DFT results

With r2SCAN meta-GGA, we obtain for NiPd2 (No. 12) a plasma energy of 5.48 eV, an RMS Fermi velocity of 4.97 ×10⁵ m/s, a ρ·λ of 10.2 ×10⁻¹⁶ Ω m², an ωp,min of 4.82 eV, a maximum plasma frequency of 6.39 eV and a ρλ along the most favorable axis of 7.12 ×10⁻¹⁶ Ω m².